First-principles data

Crystal & Space group & Case & Functional & AMSET-predicted Seebeck coefficient α at nh = 10¹⁹ cm⁻³ and T = 900 K [uV/K] & p-type PF_max (AMSET, 900 K) [μW/(cm K²)] & p-type PF_max (AMSET, best axis, 900 K) [μW/(cm K²)] & AMSET p-type PF_best/PF_worst at 900 K and the optimal doping for the best axis & Peak p-type ZT at 900 K with an assumed lattice thermal conductivity \\
\hline
Ag2MgGeTe4 & I-42m & temperature: 900, bands: hse06, carriers: holes, doping: 19 & AMSET without the carriers' screening of phonons (r²SCAN's bands fitted to HSE06's, with spin-orbit coupling) & 410 & 20.9 & 23.2 & 1.4 & 1.05 \\